Calculated properties

NaZnSeH in No. 166 ((11-20) plane strained biaxially by +0.75%) was studied in rev-vdW-DF2, where its E<sub>strained</sub> − E<sub>unstrained</sub> equals 0.277 meV per atom and its mean in-plane normal stress in the tension-positive convention equals 0.430 GPa.
Within PET-MAD-S 1.6 (machine-learned potential), NiCu<sub>2</sub>In<sub>4</sub> in No. 166 ((0001) plane strained biaxially by +2%) is found to have an E<sub>strained</sub> − E<sub>unstrained</sub> of 4.353 meV per atom and a mean in-plane normal stress in the tension-positive convention of 1.832 GPa.